Be₂TlF₅ (C2/c), holes in the valence band / HSE06 + SOC / highest power factor over relaxation time (300 K) 25 ×10¹⁰ W/(m K² s) / highest power factor over relaxation time (600 K) 37 ×10¹⁰ W/(m K² s) / highest power factor over relaxation time (900 K) 42 ×10¹⁰ W/(m K² s)
YCeH₂I₄ (P6̄m2) / r2SCAN+rVV10 / net moment 0.12 μB per atom
VHfF₆ (C2/m) / r2SCAN+U shifted to the HSE06 gap / refractive index at long wavelengths 1.48 / electronic permittivity 2.20 / refractive index at 589 nm 1.51 / birefringence at long wavelengths 0.005 / birefringence at 589 nm 0.007 / Abbe number 28
Ga₅Au₂Mg₁₂ (C2/m) / DFT (r2SCAN) / electrons per atom (filled shells, Au 5d) 9.7 / band centre from the Fermi level (filled shells, Au 5d) -5.48 eV / electrons per atom (filled shells, Ga 4s) 1.6 / band centre from the Fermi level (filled shells, Ga 4s) -6.38 eV / electrons per atom (filled shells, Ga 4p) 3.3 / band centre from the Fermi level (filled shells, Ga 4p) -2.97 eV
U₂As (P2₁/m) / DFT (r2SCAN) / states at Fermi level with spin-orbit coupling 1.14 per eV per atom
AlNiBi₂O₆ (R3) / r2SCAN+U / quadrupole coupling size (Ni) 1.24 MHz / highest NQR line (Ni) 0.718 MHz
sodium hexahydroxyplatinate (Na₂Pt(OH)₆) (P3̄) / hybrid DFT (HSE06) / computed layer band gap 5.02 eV
GeO₂N (Pm) / r2SCAN+rVV10 and r2SCAN (remark: signs depend on the cell's orientation) / piezoelectric stress coefficient (e11) -0.40 C/m² / piezoelectric stress coefficient (e12) 0.10 C/m² / piezoelectric stress coefficient (e13) 0.05 C/m² / piezoelectric stress coefficient (e15) 0.02 C/m² / piezoelectric stress coefficient (e24) 0.00 C/m² / piezoelectric stress coefficient (e26) 0.08 C/m²
amorphous silicon-carbon-hydrogen (31 at.% Si, 43 at.% C and 26 at.% H, 2.373 g/cm3) / DFT (r2SCAN) (remark: a learned potential made the glass) / static dielectric constant 8.38
Co₀.₃₉Fe₀.₂₁Zr₀.₁₇B₀.₂₃ glass / DFT (r2SCAN) (remark: a learned potential made the glass) / density 7.492 g/cm³ / formation energy -0.118 eV/atom
RhIrGaAl (P4mm) / DFT (r2SCAN) / unscreened plasma energy of free electrons 4.60 eV / least unscreened plasma energy over polarisations 4.28 eV / lowest plasmon 20.21 eV / sunlight absorbed by an opaque piece 49 % / daylight through a 10 nm film 31 % / width of hyperbolic range 0.00 eV
Nb₂Si (Pnma) / DFT (r2SCAN) (remark: metallic, and in good metals electrons carry most of the heat) / bulk over shear modulus 1.76 / longitudinal sound speed 6.94 km/s / transverse sound speed 3.94 km/s / mean sound speed 4.39 km/s / Debye temperature 513 K / minimum lattice thermal conductivity 1.3 W/(m K)